[r2SCAN] orthorhombic NaAuIn2 in Cmcm, orthorhombic: imaginary part of the interband dielectric function at 0.5 eV = 65, imaginary part of the interband dielectric function at 0.75 eV = 39, imaginary part of the interband dielectric function at 1 eV = 35, imaginary part of the interband dielectric function at 1.25 eV = 32, imaginary part of the interband dielectric function at 1.5 eV = 27, imaginary part of the interband dielectric function at 2 eV = 19
[r2SCAN] YMgPdIn in F-43m: imaginary part of the interband dielectric function at 3 eV = 13, imaginary part of the interband dielectric function at 5 eV = 10
[r2SCAN] orthorhombic Y2RhAgGa4 in Amm2, orthorhombic: imaginary part of the interband dielectric function at 3 eV = 14, imaginary part of the interband dielectric function at 5 eV = 9.1
[r2SCAN] orthorhombic Ca3La3Pt4 in Amm2, orthorhombic: imaginary part of the interband dielectric function at 3 eV = 11, imaginary part of the interband dielectric function at 5 eV = 7.1
[r2SCAN] tetragonal Ti3NbPd2 in P4/mmm, tetragonal: imaginary part of the interband dielectric function at 0.5 eV = 77, imaginary part of the interband dielectric function at 0.75 eV = 67, imaginary part of the interband dielectric function at 1 eV = 54, imaginary part of the interband dielectric function at 1.25 eV = 36, imaginary part of the interband dielectric function at 1.5 eV = 33, imaginary part of the interband dielectric function at 2 eV = 16
[r2SCAN] tetragonal Zr12InSn3 in P4/mmm, tetragonal: imaginary part of the interband dielectric function at 0.5 eV = 83, imaginary part of the interband dielectric function at 0.75 eV = 60, imaginary part of the interband dielectric function at 1 eV = 43, imaginary part of the interband dielectric function at 1.25 eV = 37, imaginary part of the interband dielectric function at 1.5 eV = 30, imaginary part of the interband dielectric function at 2 eV = 16
[r2SCAN] cubic Ca3LaAu4 in Im-3m, cubic: imaginary part of the interband dielectric function at 0.5 eV = 65, imaginary part of the interband dielectric function at 0.75 eV = 23, imaginary part of the interband dielectric function at 1 eV = 13, imaginary part of the interband dielectric function at 1.25 eV = 7.0, imaginary part of the interband dielectric function at 1.5 eV = 5.6, imaginary part of the interband dielectric function at 2 eV = 7.7
[r2SCAN] tetragonal MgZrPd2Cu2Al2 in P-4m2, tetragonal: imaginary part of the interband dielectric function at 0.5 eV = 74, imaginary part of the interband dielectric function at 0.75 eV = 44, imaginary part of the interband dielectric function at 1 eV = 24, imaginary part of the interband dielectric function at 1.25 eV = 28, imaginary part of the interband dielectric function at 1.5 eV = 19, imaginary part of the interband dielectric function at 2 eV = 14
[r2SCAN] Sc2CuGa2 in P4/mbm: imaginary part of the interband dielectric function at 0.5 eV = 45, imaginary part of the interband dielectric function at 0.75 eV = 36, imaginary part of the interband dielectric function at 1 eV = 27, imaginary part of the interband dielectric function at 1.25 eV = 28, imaginary part of the interband dielectric function at 1.5 eV = 21, imaginary part of the interband dielectric function at 2 eV = 18
[r2SCAN+rVV10] tetragonal Cu3InTe4 in P-4m2, tetragonal: imaginary part of the interband dielectric function at 3 eV = 4.8, imaginary part of the interband dielectric function at 5 eV = 11
[r2SCAN] cubic Ba4Cu3ScO9 in Pm-3n, cubic: imaginary part of the interband dielectric function at 3 eV = 1.1, imaginary part of the interband dielectric function at 5 eV = 1.9
[r2SCAN] hexagonal LaNiPd in P-6m2, hexagonal: imaginary part of the interband dielectric function at 3 eV = 14, imaginary part of the interband dielectric function at 5 eV = 7.4